{"formula": "tetragonal Hf₂Ge(112) on a cubic lanthanum aluminate (110) substrate", "xc": "r²SCAN+rVV10 with HSE06 band edges", "remark": "this method failed a lab check: a barrier's change between two metals on one substrate", "electron barrier height [eV]": 0.51, "hole barrier height [eV]": 4.35}
{"formula": "BaCu8As4", "sg": "I4/m", "xc": "DFT-r2SCAN", "C16 [GPa]": 11.5}
{"formula": "orthorhombic CoLaZn₂", "sg": "#63", "case": "(001) face, Zn-terminated, with LaCo beneath", "xc": "DFT-r2SCAN", "magnetic moment within the atomic spheres of the uppermost Co atoms [Bohr magnetons]": 0.02}
{"formula": "lead(111) bonded to molybdenum disilicide-structured tungsten disilicide (101)", "xc": "r²SCAN+rVV10", "ideal work of separation [J m-2]": 1.38, "work of adhesion Wad (at most 2γ_metal) [J m-2]": 0.93, "wetting angle θ [°]": 0, "interface spacing [angstrom]": 2.34}